{"formula": "Ir₂S₃ (iridium(III) sulfide)", "sg": "Pbcn, orthorhombic", "xc": "r2SCAN meta-GGA", "phonon cutoff frequency [1/cm]": 471, "mean phonon frequency [1/cm]": 279, "θ_D (from mean phonon frequency) [K]": 535, "widest phononic band gap [1/cm]": 113, "zero-point energy correction [meV atom⁻¹]": 51.8, "constant-volume specific heat (Cv, 298 K) [J/(g K)]": 0.219}